According to DFT-r2SCAN, the (01-12) surface plane of Lu2FeAl3 (R-3m, No. 166) has an electron work function of 3.65 eV. At the DFT-r2SCAN level, SrNi6Cu6 (Immm, No. 71) shows an unscreened plasma energy of the conduction electrons of 3.75 eV, a smallest eigenvalue of the unscreened plasma frequency tensor of 2.95 eV, a lowest plasmon frequency of 8.87 eV, a −ε′/ε″ (633 nm) of 0.30, an opaque-surface solar absorptance α_sol of 37 % and a visible light transmittance of a 10 nm film of 27 %. At the DFT-r2SCAN level, RhPt3 (Cmmm, No. 65) shows a magnetic moment of 0.49 Bohr magnetons per atom. At the DFT-r2SCAN level, CuAlCl4 (P-42c) (remark: signs depend on the cell's orientation) shows a Pockels coefficient r63 of -1.35 pm/V and a Pockels coefficient r41 of -1.29 pm/V. At the DFT-r2SCAN level, W3B (Cmcm) shows a R(450 nm) of 53 %, a R(550 nm) of 55 %, a R(633 nm) of 57 % and a R(650 nm) of 57 %. At the r2SCAN+U level, Co2GeF8 (P-1, No. 2) shows a Ge–F nearest-neighbor distance of 1.80 angstrom and a Co–F nearest-neighbor distance of 2.00 angstrom. According to DFT-r2SCAN, Ca3Ir2Ga4 (C2/m, No. 12) has a calculated band-gap energy (incl. SOC) of 0.00 eV. At the DFT-r2SCAN level, InGa4Al (C2/m, No. 12) shows a (ρλ)_max (worst transport axis) of 16.6 ×10⁻¹⁶ Ω m². According to DFT-r2SCAN, dysprosium oxysulfide (P-3m1, No. 164) (T = 300 K) has a phonon frequency below which 50% of the heat is carried of 70 cm-1 and a phonon frequency below which 90% of the heat is carried of 147 cm-1. At the r2SCAN+rVV10 with HSE06 band edges level, Co on Cu's site in chalcostibite CuSbS2 (Pnma) shows a zero-phonon line for hole capture in charge state 0 of 1.00 eV, a relaxation energy for hole capture in charge state 0 of 0.21 eV, a mean phonon energy Eph for capture of a hole by the 0 charge state of 20 meV, a Huang–Rhys factor (lower bound) for hole capture in the 0 charge state of 10.6, a classical hole capture barrier (q = 0) of 0.75 eV and an emission peak energy for radiative hole capture in charge state 0 of 0.79 eV. According to DFT-r2SCAN, CeCu2Zn3 (P6/mmm, No. 191) has a Fermi-level DOS projected onto Ce 5d orbitals (per eV per Ce atom) of 1.06, a Fermi-level DOS projected onto Ce 4f orbitals (per eV per Ce atom) of 1.37, a Fermi-level DOS projected onto Cu 3d orbitals (per eV per Cu atom) of 0.092 and a Fermi-level DOS projected onto Zn 3d orbitals (per eV per Zn atom) of 0.010. At the r2SCAN+rVV10 level, Fm-3m HfO2(111) on I41/amd CaCrO4(100) shows a work per unit area to separate the interface into two free surfaces of 1.01 J m-2, a smallest cross-interface atomic separation of 2.14 angstrom and an interfacial dipole of 0.08 eV. According to DFT-r2SCAN, FePtAu2 (P4mm, No. 99) has a N(EF) with SOC of 0.54 per eV per atom. According to DFT-r2SCAN, ThRu (Cmcm) has a (ρλ)_max (worst transport axis) of 34.6 ×10⁻¹⁶ Ω m². According to PET-OMat-S (machine-learned potential), ZrRhAs (P4/nmm, No. 129) has a V/N of 20.3 Å³ per atom. At the DFT-PBEsol level, Y2Zr2N3 (R-3m, No. 166) shows a shear modulus μ of 57 GPa and a Young's modulus E of 151 GPa. At the DFT-r2SCAN level, a (100) film of ScFeSi (about 10 Å thick (on the ordered crystal's own axes)) (remark: doubtful) shows an electron work function of 3.93 eV. According to DFT-r2SCAN, YHfSbO6 (P-31c, No. 163) (T = 300 K) has a median free path ℓ of the phonons that carry heat of 70 nm, a v_median of heat-carrying phonons of 2.9 km/s and a median phonon lifetime (heat-carrying modes) of 17 ps. At the vdW-DF3-opt2 level, CdI2-type cobalt dibromide shows a μ_spin(Co) of 2.42 μ_B. Measurements on CoBr2 (P-3m1) find an ordered moment of 2.8 μB (hexagonal, for Co, neutron diffraction). According to r2SCAN + spin-orbit coupling, Cs2RbInP2 (Ibam) has a valence-band spin-splitting energy of 0.00 meV, a VB spin-splitting coefficient α of 0.00 eV Å, a conduction-electron spin splitting of 0.00 meV and a linear spin-splitting coefficient of the conduction band of 0.00 eV Å. According to DFT-r2SCAN, TlBi2InO6 (R3, No. 146) has an effective mass of conduction electrons within the a–b plane of 4.2 m0 and a conduction-band effective mass along c of 1.2 m0. According to r2SCAN+rVV10, Cd2SnAs4 (Pnma, No. 62) (T = 300 K) has a median free path ℓ of the phonons that carry heat of 100 nm, a v_median of heat-carrying phonons of 1.6 km/s and a median phonon lifetime (heat-carrying modes) of 59 ps. According to r2SCAN+rVV10, the (112) surface plane of ZrMoAl6 (P4/mmm, No. 123) has a surface energy γ of 1.74 J m-2. According to DFT-PBEsol, W4VN5 (P-6m2, No. 187) has an elastic modulus C33 of 776.5 GPa, an elastic modulus C44 of 148.9 GPa, a VRH Poisson's ratio of 0.287, an isotropic aggregate VP of 6.691 km/s, a transverse acoustic velocity vT in polycrystalline form of 3.654 km/s and an elastic-constant Debye temperature TD of 568.0 K. At the an optimally tuned hybrid with spin-orbit coupling level, Ba2Sc2O5 (Pbam, No. 55) shows a calculated E_gap of 4.87 eV. According to DFT-r2SCAN, amorphous Te38Ge37Se25 (remark: a learned potential made the glass) has a DC dielectric constant of 16.109. At the DFT-r2SCAN level, Fe2Pd3Pt (Cmmm, No. 65) shows a (ρλ)_max (worst transport axis) of 12.6 ×10⁻¹⁶ Ω m² and a transport spin polarisation of 51 %. According to DFT-r2SCAN, the S 2p core level of CuBS2 (I-42d) (reference: 2H-TaS2, in space group 194) has an electron binding energy with the valence band edge Ev taken as zero of 162.89 eV, a core-level binding energy shift of 2.08 eV, an initial-state BE shift of 1.35 eV and a final-state contribution to the core-level shift of 0.73 eV. At the r2SCAN + spin-orbit coupling level, holes in Ca2ZnAsN (P21/m) (remark: The undoped crystal's own electrons and holes change the coefficient by 10 μV/K or more up to 10¹⁸ per cm³ at 900 K, and the second set's often at heavier doping and lower temperature too. Those values hang on the gap, and on giving electrons and holes the same relaxation time. r2SCAN usually makes a gap too narrow. HSE06 gives these bands a gap of 1.45 eV) shows a peak thermoelectric power factor per relaxation time at 300 K of 6.0 ×10¹⁰ W/(m K² s), a peak thermoelectric power factor per relaxation time at 600 K of 19 ×10¹⁰ W/(m K² s) and a peak thermoelectric power factor per relaxation time at 900 K of 34 ×10¹⁰ W/(m K² s). According to DFT-HSE06, hydrogen in an interstitial position in Cu2AlBS4 (I-4, No. 82) has a (+1/-1) CTL above the VBM of 1.17 eV and a (+1/-1) CTL below the CBM of 1.84 eV. At the r2SCAN+rVV10 level, I4/mmm Ba4Sb2O(001) on P-4m2 AlInAs2(001) [zincblende (100)] shows a work per unit area to separate the interface into two free surfaces of 0.85 J m-2, a smallest cross-interface atomic separation of 2.82 angstrom and an interfacial dipole of -1.06 eV. At the DFT-r2SCAN level, CaTi2Ir2 (I4/mmm, No. 139) shows a softest optical mode frequency at q = 0 (negative if unstable) of 110.5 cm-1.